First-principles data

formula; symmetry; case; method; remark; result
Mg₃Ir; Pnma, No. 62; -; DFT (r2SCAN); -; "interband ε2 (3 eV) 11; interband ε2 (5 eV) 4.0"
RbHgMnCl₅; C2/c, No. 15; -; r²SCAN+U+rVV10; -; distance to the next valence band of its spin 0.07 eV
Nb₂C(0001)/Tl(0001) interface; -; -; r²SCAN+rVV10; -; "work of separation 2.31 J/m²; work of adhesion (at most twice the metal's surface energy) 0.94 J/m²; contact angle 0 degrees; spacing 2.52 Å"
orthorhombic Rb₂ZnCl₄(011) deposited on hexagonal MgTe(101̄0), lattice match 2; -; -; r²SCAN+rVV10 with HSE06 band edges; -; "valence offset (film less substrate) -2.91 eV; conduction offset (film less substrate) -0.0619 eV"
Y₅Fe₂Zn; I4/mcm, No. 140; -; DFT (r2SCAN); -; "largest spin moment within a sphere 2.55 μB; best other order less best altermagnet -94 meV per magnetic atom"
CaMgP2O7; P-1; holes; r²SCAN + spin-orbit coupling; The holes are so heavy that they may hop rather than move in bands, which the calculation assumes; "Seebeck coefficient at 900 K (doping 1e+18 per cm³) 791 μV/K; Seebeck coefficient at 900 K (doping 1e+19 per cm³) 593 μV/K; Seebeck coefficient at 900 K (doping 1e+20 per cm³) 394 μV/K; Seebeck coefficient at 900 K (doping 1e+21 per cm³) 190 μV/K"
Ba2O8I3Br; C2; -; hybrid DFT (HSE06); doubtful: it includes the strain energy of another functional's geometry; energy of mixing from BaO4Br2 and BaO4I2 in the Ccce structure 0.077 meV/atom
Rb₂AgInI₄; P2/m, No. 10; -; DFT (r2SCAN); -; theoretical band gap 2.6 eV
CuB2O4; I-42d; u: 8.4, double counting: following, bands: pbesol, kelvin: 600; PBEsol+DMFT at 600 K with U = 8.4 eV; -; magnetic ions' share of the states at the poorer edge of the gap by DMFT, taken as 0 if there is no gap or a wide band sets it 43 %
Tl2TeCl6; Fm-3m; -; hybrid DFT (HSE06); -; theoretical least direct gap 3.36 eV
LiTlGeF₆; F4̄3m, No. 216; -; PET-MAD-S 1.6 (machine-learned potential); -; volume 14 Å³/atom
Zr₃Mn₂Au; P4/mmm, No. 123; -; DFT (r2SCAN); -; theoretical band gap with spin-orbit coupling 0.00 eV
CaTiGe₂O₇; C2, No. 5; -; DFT (r2SCAN); -; hydrostatic bulk modulus 132 GPa
Cd₂Zr₃O₈; C2/m, No. 12; (010) in-plane biaxial strain of +1.5%; DFT (r2SCAN); -; mean electron effective mass 0.49 m_e
tetragonal WSi₂; I4/mmm, No. 139; evaluated at temperature T = 300 K; DFT (r2SCAN); -; "frequency below which heat is carried (50%) 114 cm-1; frequency below which heat is carried (90%) 312 cm-1"
CuPdSe2; Pmna; -; DFT (r2SCAN); -; mean interband ε2 from 800 to 2500 nm 11